Calculated properties

At the r2SCAN level, Ti3Ag2B4 [P-3m1] shows a density of 6.40 g/cm³, an energy above competing phases of 60 meV/atom, a cohesive energy of 5.66 eV/atom and a states at Fermi level of 0.39 per eV per atom.
According to r2SCAN+rVV10, amorphous ZrO2–Ta2O5–Y2O3 (69.3 mol% ZrO2, 22.9 mol% Ta2O5, 7.8 mol% Y2O3) (remark: a learned potential made the glass) has a density of 6.37 g/cm³.
According to r2SCAN, TlCu2Se2S [Cmc21] has a density of 6.41 g/cm³, an energy above competing phases of 18 meV/atom, a cohesive energy of 3.26 eV/atom and a states at Fermi level of 0.44 per eV per atom.
According to r2SCAN, TbCuW2O8 [P-1] has a density of 8.05 g/cm³ and an energy above competing phases of 22 meV/atom.
According to r2SCAN, Ni2Pd2Au [P-3m1] has a density of 12.37 g/cm³, an energy above competing phases of 127 meV/atom, a cohesive energy of 4.11 eV/atom and a states at Fermi level of 0.48 per eV per atom.
According to r2SCAN+rVV10, Ge3AsP2 [C2/m] has a density of 4.41 g/cm³, an energy above competing phases of 1 meV/atom and a cohesive energy of 3.75 eV/atom.
At the r2SCAN level, La2MgPt4Sn3 [P-4m2] shows a density of 10.6 g/cm³.
At the r2SCAN level, Ca4CdO5 [C2/m] shows a density of 4.31 g/cm³, an energy above competing phases of 0 meV/atom and a cohesive energy of 5.20 eV/atom.